{"compound": "AgMnP", "space_group": "P6̄2m, #189", "method": "PBE", "remark": "not the ground state", "unit cell volume (9 atoms) [Å³]": 147.6}
{"compound": "AlB5N3Sb3", "space_group": "Amm2", "method": "rev-vdW-DF2", "unit cell volume [Å³]": 359.3, "number of atoms in the cell": 24, "volume per atom [Å³]": 14.97}
{"compound": "C₄H₆N₂O₄", "space_group": "P1̄, #2", "method": "rVV10", "unit cell volume (Z = 2) [Å³]": 281.6}
{"compound": "KTP-type rubidium titanyl phosphate", "method": "r²SCAN0", "unit cell volume (Z = 8) [Å³]": 876.2}
{"compound": "HgFe2TaO6", "space_group": "P-1", "method": "r²SCAN+U", "unit cell volume [Å³]": 337.4, "number of formula units Z": 2, "volume per atom [Å³]": 16.87}
{"compound": "In3AlSb2As2", "space_group": "P3m1", "method": "r²SCAN", "unit cell volume (8 atoms) [Å³]": 242.7, "volume per atom [Å³]": 30.34}
{"compound": "HgSnBi2", "space_group": "Fm-3m", "method": "r²SCAN", "unit cell volume (Z = 4) [Å³]": 460.9, "volume per atom [Å³]": 28.81}
{"compound": "V₂LaB₂", "space_group": "I4/mmm, #139", "method": "OFR2", "unit cell volume [Å³]": 152.0, "number of formula units Z": 2}
{"compound": "LiAlSi", "space_group": "P4/nmm", "method": "r²SCAN", "unit cell volume (6 atoms) [Å³]": 106.5}
{"compound": "Pb2TeS", "space_group": "P4/mmm", "method": "r²SCAN+rVV10", "unit cell volume [Å³]": 122.6, "number of formula units Z": 1, "volume per atom [Å³]": 30.64}
{"compound": "WAlO₅", "space_group": "Pmm2, #25", "method": "r²SCAN+rVV10", "unit cell volume [Å³]": 335.2, "number of formula units Z": 4, "volume per atom [Å³]": 11.97}
{"compound": "ScCsTe₂", "space_group": "Cmcm, #63", "method": "PBEsol", "unit cell volume (Z = 4) [Å³]": 551.6}
{"compound": "Al₆AsNSb₄", "space_group": "P3m1, #156", "method": "PET-OMAD-S (machine-learned potential)", "unit cell volume [Å³]": 295.3, "number of formula units Z": 1}
{"compound": "LiLaS2", "space_group": "R-3m", "method": "PBEsol", "unit cell volume (hexagonal axes) [Å³]": 266.0, "number of atoms in the cell": 12}
{"compound": "rock-salt calcium selenide", "space_group": "Fm3̄m, #225", "method": "r²SCAN", "unit cell volume (Z = 4) [Å³]": 210.0}
{"compound": "TiTaGe2Si2", "space_group": "C2", "method": "optB88-vdW", "remark": "doubtful: the cell isn't fully relaxed", "unit cell volume [Å³]": 189.8, "number of formula units Z": 2}